Computed values

PtCr<sub>2</sub>O<sub>8</sub> (C2/m) | r2SCAN+rVV10 | cell volume (22 atoms): 275.9 Å³
Sn<sub>5</sub>S<sub>7</sub> (P-3m1) | r2SCAN+rVV10 | cell volume: 278.6 Å³ | number of formula units Z: 1
ordered Ge<sub>0.5</sub>Si<sub>0.5</sub>As (P3m1) | r2SCAN+D4 | cell volume: 94.52 Å³ | number of atoms in the cell: 4
Ba<sub>2</sub>SrCl<sub>6</sub> (P-62m) | PBE+D4 | cell volume: 254.0 Å³ | number of formula units Z: 1
MnIr<sub>2</sub>Zn (Fm-3m) | MS-PBEl (remark: not the ground state) | cell volume (16 atoms): 212.3 Å³
cubic GaSb | RPBE | cell volume: 247.4 Å³ | number of formula units Z: 4
Zn<sub>4</sub>Cu (I4/mmm) | r2SCAN meta-GGA | cell volume (Z = 2): 134.3 Å³
KSbPo<sub>2</sub> (C2/c) | r2SCAN+rVV10 | cell volume (Z = 4): 651.0 Å³
RhCo<sub>4</sub> (C2/m) | DFT (PBEsol) | cell volume: 111.7 Å³ | number of formula units Z: 2
YSc<sub>2</sub>In<sub>2</sub>N<sub>5</sub> (Imm2) | DFT (PBE) | cell volume: 255.8 Å³ | number of formula units Z: 2
Cu<sub>2</sub>TiS<sub>3</sub> (C2/m) | r2SCAN meta-GGA | cell volume: 410.9 Å³ | number of atoms in the cell: 24
In2GaSb3 (P3m1) | DFT (PBEsol) | cell volume: 391.5 Å³ | number of atoms in the cell: 12
Cs<sub>3</sub>Mn<sub>2</sub>O<sub>8</sub> (R-3m) | r2SCAN meta-GGA | cell volume (hexagonal axes, Z = 3): 767.5 Å³
CoB (R-3m) | r2SCAN meta-GGA | cell volume (hexagonal axes): 99.60 Å³ | number of formula units Z: 6 | volume per atom: 8.300 Å³
Ca<sub>12</sub>Al<sub>14</sub>O<sub>33</sub> (I-4) | SCAN | cell volume: 1703 Å³ | number of formula units Z: 2
Si2GeO6 (C222) | rigid-ion Morse (force field) | cell volume (Z = 2): 268.0 Å³ | volume per atom: 14.89 Å³
NaPd<sub>5</sub>Si<sub>2</sub> (I4/mmm) | r2SCAN meta-GGA | cell volume: 237.6 Å³ | number of formula units Z: 2 | volume per atom: 14.85 Å³
WC-type ZrTe | r2SCAN meta-GGA | cell volume: 48.52 Å³ | number of atoms in the cell: 2
K<sub>4</sub>AgAuBi<sub>2</sub> (C2/m) | DFT-LDA | cell volume: 518.0 Å³ | number of atoms in the cell: 16
Lu<sub>2</sub>MnSi<sub>4</sub> (Amm2) | r2SCAN meta-GGA | cell volume (Z = 2): 241.2 Å³
ZrRu2Sn (Fm-3m) | PET-OMat-S (machine-learned potential) | cell volume (16 atoms): 270.8 Å³
Sc<sub>4</sub>Sb<sub>3</sub>Se (R-3m) | r2SCAN+rVV10 | cell volume (hexagonal axes, Z = 3): 572.9 Å³ | volume per atom: 23.87 Å³
Li<sub>2</sub>NdAgOTeS (Pmmn) | r2SCAN+rVV10 | cell volume (14 atoms): 266.7 Å³
Hf<sub>2</sub>TiCoV<sub>4</sub>Ge<sub>4</sub> (Amm2) | DFT (PBEsol) | cell volume (Z = 2): 364.7 Å³
CaYPtGa (Amm2) | r2SCAN+SOC | cell volume (8 atoms): 188.3 Å³
Ca2AgAu4Sb3 (P-4m2) | HSE06 hybrid DFT | cell volume: 238.8 Å³ | number of formula units Z: 1 | volume per atom: 23.88 Å³
Sc<sub>3</sub>Cu<sub>4</sub>Si<sub>4</sub> (Immm) | r2SCAN meta-GGA | cell volume: 327.6 Å³ | number of formula units Z: 2
HfNb (P2<sub>1</sub>/m) | r2SCAN meta-GGA | cell volume (Z = 2): 80.20 Å³
MoCl<sub>3</sub> (Pm-3m) | DFT (PBEsol) | cell volume: 105.2 Å³ | number of formula units Z: 1
Zn<sub>7</sub>S<sub>4</sub>Se<sub>3</sub> (R3m) | r2SCAN meta-GGA | cell volume (hexagonal axes, 42 atoms): 878.0 Å³
AlTi<sub>4</sub>N<sub>5</sub> (P3m1) | r2SCAN meta-GGA | cell volume: 97.60 Å³ | number of atoms in the cell: 10
CaScIr<sub>4</sub>B<sub>4</sub> (F222) | r2SCAN meta-GGA | cell volume (Z = 4): 571.2 Å³